1. Cs3Tl2NpF9 (P-3m1), 237Np Mössbauer spectrum: r2SCAN Np IS vs. NpAl2 -6 mm/s
2. ordered K0.5Li0.5NpCl4 (P-1), 237Np Mössbauer spectrum: r2SCAN Np IS vs. NpAl2 31 mm/s